Simulation summary

In7AlP8 (space group F-43m), In vacancy, site 4a at 0 0 0 | HSE06 (remark: further charges may be stable) | (3-/+) thermodynamic transition level above the valence band edge: 1.29 eV | (3-/+) thermodynamic transition level below the conduction band edge: 0.41 eV
MgZnSe2 (space group R3m, No. 160), selenium self-interstitial | r2SCAN+rVV10 with HSE06 band edges | (+/2+) thermodynamic transition level above the valence band edge: 0.08 eV | (+/2+) thermodynamic transition level below the conduction band edge: 2.68 eV | (0/+) thermodynamic transition level above the valence band edge: 0.53 eV | (0/+) thermodynamic transition level below the conduction band edge: 2.24 eV
BaGeO3 (space group P212121, No. 19), germanium self-interstitial | HSE06 | (2+/4+) thermodynamic transition level above the valence band edge: 1.90 eV | (2+/4+) thermodynamic transition level below the conduction band edge: 3.58 eV | (2-/2+) thermodynamic transition level above the valence band edge: 4.16 eV | (2-/2+) thermodynamic transition level below the conduction band edge: 1.33 eV
GaAlO3 (space group R32, No. 155), aluminum self-interstitial | DD-RSH-CAM (remark: further charges may be stable) | (0/+) thermodynamic transition level above the valence band edge: 7.65 eV | (0/+) thermodynamic transition level below the conduction band edge: 0.03 eV
LaSb3O9 (space group Cmcm, No. 63), vacant oxygen site, 16h site at (0.2, 0.11, 0.1) | r2SCAN with HSE06 band edges (remark: further charges may be stable) | (0/2+) thermodynamic transition level above the valence band edge: 2.29 eV | (0/2+) thermodynamic transition level below the conduction band edge: 1.23 eV
tetragonal scheelite BiVO4 (space group I41/a), F on O's site | r2SCAN with HSE06 band edges (remark: further charges may be stable) | (0/+) thermodynamic transition level above the valence band edge: 2.19 eV | (0/+) thermodynamic transition level below the conduction band edge: 1.09 eV
monoclinic ZrO2 (space group P21/c, No. 14), calcium atom occupying a zirconium lattice site paired with a gallium atom occupying a zirconium lattice site | r²SCAN (remark: the host may rearrange around Ca_Zr–Ga_Zr(+1); a lower state of Ca_Zr–Ga_Zr(+1) may be missing; the host may rearrange around Ca_Zr–Ga_Zr(0); a level of Ca_Zr–Ga_Zr may be missing) | (0/+) thermodynamic transition level above the valence band edge: -1.24 eV
Sr3B6O11F2 (space group P21, No. 4), sulfur atom occupying a fluorine lattice site, on the 2a site, fractional coordinates 0.37, 0.92, 0.39 | r2SCAN with HSE06 band edges | (-/0) thermodynamic transition level above the valence band edge: 2.90 eV | (-/0) thermodynamic transition level below the conduction band edge: 4.34 eV